At the r²SCAN level, YRhSi2 in Immm shows a unit cell volume of 561.6 Å³, a number of formula units Z of 8 and a volume per atom of 17.55 Å³.

According to r²SCAN, CaNi2Si3 in I-4m2 has a unit cell volume of 367.4 Å³, a number of atoms in the cell of 24 and a volume per atom of 15.31 Å³.

At the r²SCAN level, Y3InAs4 in Pm-3m shows a unit cell volume of 197.0 Å³ and a number of formula units Z of 1.

At the r²SCAN level, InGa4N2As3 in R3m shows a cell volume (hexagonal axes) of 569.1 Å³ and a number of atoms in the cell of 30.

At the r²SCAN level, Li5Pt in P4/mmm shows a volume of the unit cell (6 atoms) of 100.7 Å³.

At the r²SCAN+rVV10 level, V2Os in I4/mmm shows a unit cell volume of 79.38 Å³ and a number of atoms in the cell of 6.

According to PET-OMat-S+D3(BJ) (machine-learned potential), SbSe2 in C2/m has a unit cell volume of 626.6 Å³ and a number of formula units Z of 8.

At the r²SCAN+rVV10 level, LaPdP in I41md shows a unit cell volume (Z = 4) of 252.5 Å³.

At the SevenNet-l3i5+D3(BJ) (machine-learned potential) level, CsTaSb2O8 in C2/m shows a volume of the unit cell of 472.4 Å³ and a number of formula units Z of 2.

According to HSE, Lu2TiO5 in Cmcm has a conventional cell volume (32 atoms) of 444.8 Å³ and a volume per atom of 13.90 Å³.

According to r²SCAN+rVV10, Sr4Cu3Sb4S12 in P1 has a cell volume (Z = 1) of 520.0 Å³ and a volume per atom of 22.61 Å³.

According to SevenNet-0 (machine-learned potential), ordered Ge0.5Sn0.25Si0.25O2 in P1 has a conventional cell volume of 215.5 Å³ and a number of atoms in the cell of 12.

At the r²SCAN level, YCu2Ga2 in I4/mmm shows a cell volume V (Z = 2) of 168.9 Å³.

According to PET-OMat-S (machine-learned potential), Ti4CdC2P in P-6m2 has a conventional cell volume (8 atoms) of 111.4 Å³.

At the r²SCAN+rVV10 level, Ca5CrN5 in C2/m shows a volume of the conventional unit cell (Z = 4) of 784.5 Å³.

At the PET-MAD-S 1.6 (machine-learned potential) level, Mg2Sc6N in Fm-3m shows a unit cell volume of 753.8 Å³ and a number of atoms in the cell of 36.